monoclinic Sn3Al3Ir4 (P2/m) was studied in PBEsol, where its ΔH_f equals -0.46 eV per atom.
Within r2SCAN+rVV10, orthorhombic NbAgK2Te4 (Fddd) is found to have a ΔH_f of -0.73 eV per atom.
rhombohedral GeSn8C (R3m) was studied in WC (remark: doubtful: it includes the strain energy of another functional's geometry), where its ΔH_f equals 0.38 eV per atom.
Within r2SCAN, cubic ZrCs2I6 is found to have a ΔH_f of -1.64 eV per atom.
rhombohedral Cu2Te3 (R-3m) was studied in r2SCAN+D3(BJ), where its ΔH_f equals 0.03 eV per atom.
Within r2SCAN, monoclinic ordered CsTa0.4Nb0.6O2F2 (Pc) is found to have a ΔH_f of -3.17 eV per atom.
cubic MnTc2Si (Fm-3m) was studied in r2SCAN, where its ΔH_f equals -0.42 eV per atom.
Within r2SCAN, monoclinic HoTbSi2O7 (C2) is found to have a ΔH_f of -3.52 eV per atom.
Within r2SCAN, cubic SnGa (Pm-3m) is found to have a ΔH_f of 0.23 eV per atom.
Within optB86b-vdW, tetragonal MnGeP2 (I-42d) is found to have a ΔH_f of -0.07 eV per atom.
Within r2SCAN, LaTaON2 (Pmc21) is found to have a ΔH_f of -2.24 eV per atom.
Within rVV10, C7H6N4Se (P-1) is found to have a ΔH_f of 0.09 eV per atom.